First-principles data

Crystal	Space group	Theory	Energy above hull [meV/atom]	Cohesive energy [eV/atom]	Density [g/cm³]	Formation energy with spin-orbit coupling [eV/atom]
SrEuAuSb	F-43m	r2SCAN+rVV10	41	3.79	8.00	-1.037
RbK2ScI6	R3	r2SCAN+rVV10	49	3.11	3.55	-1.537